C4H12CuN2O6 in C2/c was studied in r2SCAN+rVV10, where its effective mass of holes at 8° to the c-axis equals 28 m_e.